{"formula": "Mg2IrPd", "sg": "No. 123", "xc": "DFT (r2SCAN)", "bulk modulus [GPa]": 132}
{"formula": "Hg3As4O12Br2", "sg": "No. 2", "xc": "r2SCAN+rVV10", "bulk modulus [GPa]": 43}
{"formula": "Sc2YAl2N5", "sg": "No. 160", "xc": "DFT (PBEsol)", "bulk modulus [GPa]": 212}
{"formula": "Mn4AuAl5", "sg": "No. 123", "xc": "PET-OMat-S (machine-learned potential)", "bulk modulus [GPa]": 138}
{"formula": "LiCa2ZnN", "sg": "No. 123", "xc": "DFT (r2SCAN)", "bulk modulus [GPa]": 49}
{"formula": "MgHg3ZnTe5", "sg": "No. 160", "xc": "PET-OMAD-S (machine-learned potential)", "bulk modulus [GPa]": 41}
{"formula": "MgZn3Se2Te2", "sg": "No. 6", "xc": "DFT (PBEsol)", "bulk modulus [GPa]": 52}
{"formula": "Co4CuGa5", "sg": "No. 123", "xc": "DFT (r2SCAN)", "bulk modulus [GPa]": 169}